Calculated properties

r²SCAN run on Na3Sc2RhO6 in C2/m finished: mean Bader effective charge Q_B of Na = 0.86 e, mean Bader effective charge Q_B of Sc = 2.05 e, mean Bader effective charge Q_B of Rh = 1.23 e, mean Bader effective charge Q_B of O = -1.32 e
r²SCAN run on SrCaSn in P6_3/mmc finished: mean Bader effective charge Q_B of Sr = 1.26 e, mean Bader effective charge Q_B of Ca = 1.28 e, mean Bader effective charge Q_B of Sn = -2.54 e
r2SCAN+rVV10 run on C4H10Cl4HfSe2 in P2_1 finished: mean Bader effective charge Q_B of Hf = 2.37 e, mean Bader effective charge Q_B of C = -0.20 e, mean Bader effective charge Q_B of H = 0.08 e, mean Bader effective charge Q_B of Se = 0.13 e, mean Bader effective charge Q_B of Cl = -0.66 e
r²SCAN run on Pd4Si in Cmmm finished: mean Bader effective charge Q_B of Pd = -0.28 e, mean Bader effective charge Q_B of Si = 1.11 e
r2SCAN+rVV10 run on SrEu2SbBr3 in P4/mmm finished: mean Bader effective charge Q_B of Sr = 1.49 e, mean Bader effective charge Q_B of Eu = 1.43 e, mean Bader effective charge Q_B of Sb = -1.88 e, mean Bader effective charge Q_B of Br = -0.83 e
r2SCAN+rVV10 run on C32H30O8S2 in P-1 finished: mean Bader effective charge Q_B of C = 0.18 e, mean Bader effective charge Q_B of H = 0.14 e, mean Bader effective charge Q_B of O = -1.25 e, mean Bader effective charge Q_B of S = 0.04 e
r²SCAN run on Ag2AuF in R3m finished: mean Bader effective charge Q_B of Ag = 0.43 e, mean Bader effective charge Q_B of Au = -0.13 e, mean Bader effective charge Q_B of F = -0.74 e
r²SCAN run on ordered Mg0.8Zn0.2In in P4/mmm finished: mean Bader effective charge Q_B of Mg = 1.41 e, mean Bader effective charge Q_B of Zn = -0.06 e, mean Bader effective charge Q_B of In = -1.12 e